Simulation summary

r2SCAN predicts that CoPd₃Sb₄Sc₄ (space group P4̄3m) (remark: the magnetic order is undecided) has a magnetic moment of 0.35 μB/formula unit.

r2SCAN gives Au₄CaMgO₈ (space group I4̄) a net moment of 0.00 μB per formula unit.

r2SCAN+D4 gives LiP₂Se₆Y (space group R3) a magnetic moment of 0.00 μB per formula unit.

HISS gives AuNi₂Zn (space group P4/mmm) (remark: doubtful: the cell isn't fully relaxed) a total spin moment per formula unit of 1.96 μB.

PBEsol predicts that Fe₆NbV (space group P6̄m2) (remark: another spin order may be lower) has a total spin moment of 4.39 μB/formula unit.

PBEsol predicts that Co4Pd6Pt4Be (space group I4/mmm) (remark: the magnetic order is undecided) has a total magnetic moment per formula unit of 8.71 μB.

PBEsol predicts that Ni₅Sc (space group P6/mmm) has a total spin moment per formula unit of 1.29 μB.

r2SCAN+rVV10 predicts that Ba₂Cu₂Te₅Th (space group C2/m) has a total magnetic moment per formula unit of 0.00 μB.

r2SCAN gives Ca₃Hg (space group Pnma) a net magnetic moment of 0.0 μB/formula unit.

r2SCAN+rVV10 gives C₄F₂O₂Tl (space group P1̄) a magnetic moment per formula unit of 0.00 μB.

r2SCAN predicts that C40 vanadium disilicide (space group P6₄22) (remark: the magnetic order is undecided) has a magnetic moment of 0.19 μB/formula unit.

PBE gives LaRu₄Th (space group P3̄m1) a net magnetic moment per formula unit of 0.00 μB.

r2SCAN predicts that AuMg₂Ni (space group P4/mmm) has a magnetic moment of 0.00 μB/formula unit.

r2SCAN+rVV10 gives VH2 (space group I4/mmm) a net magnetic moment per formula unit of 0.00 μB.

r2SCAN+rVV10 predicts that F₆SbTe₂ (space group P1̄) has a magnetic moment per formula unit of 0.00 μB.

r2SCAN+rVV10 predicts that Ag3PSe4 (space group Pmn21) has a magnetic moment per formula unit of 0.00 μB.